{"compound": "BaPd2Cd", "space_group": "Pmmn", "method": "r²SCAN", "unit cell volume (8 atoms) [Å³]": 204.6}
{"compound": "Heusler LuPd2In", "space_group": "Fm-3m", "method": "r²SCAN", "volume of the conventional unit cell [Å³]": 295.8, "number of atoms in the cell": 16, "volume per atom [Å³]": 18.49}
{"compound": "In2CN2O2", "space_group": "P-3m1, #164", "method": "r²SCAN", "unit cell volume (Z = 1) [Å³]": 87.77}
{"compound": "Bi2TmO4Br", "space_group": "P4/mmm, #123", "method": "PBEsol+U", "unit-cell volume [Å³]": 134.8, "number of formula units Z": 1}
{"compound": "CsTl2PbCl5", "space_group": "Immm", "method": "r²SCAN+rVV10", "cell volume [Å³]": 637.4, "number of formula units Z": 2}
{"compound": "RuSrBaO4", "space_group": "I4mm, #107", "method": "SevenNet-0 (machine-learned potential)", "volume of the unit cell (14 atoms) [Å³]": 210.2}
{"compound": "gadolinium hexaboride", "space_group": "Pm-3m, #221", "method": "PBE0", "cell volume V [Å³]": 68.53, "number of atoms in the cell": 7}
{"compound": "SrPt(PO4)2", "space_group": "C2/m", "method": "r²SCAN+rVV10", "volume of the unit cell [Å³]": 299.8, "number of formula units Z": 2}
{"compound": "Cd3B2Sn3C2", "space_group": "P-6m2", "method": "GGA-PBE", "conventional cell volume [Å³]": 181.7, "number of atoms in the cell": 10}
{"compound": "Rh3Bi3O11", "space_group": "P-3m1, #164", "method": "r²SCAN", "volume of the unit cell (Z = 4) [Å³]": 827.6, "volume per atom [Å³]": 12.17}
{"compound": "At2BrCl5", "space_group": "Cm, #8", "method": "r²SCAN+D3(BJ)", "remark": "doubtful: it relaxed to a cell whose proportions differ from the given one's by over 8%", "unit cell volume [Å³]": 521.3, "number of formula units Z": 2}
{"compound": "Co2Ni9ZnO16", "space_group": "P-4m2", "method": "PBE+U", "cell volume V (Z = 1) [Å³]": 284.8, "volume per atom [Å³]": 10.17}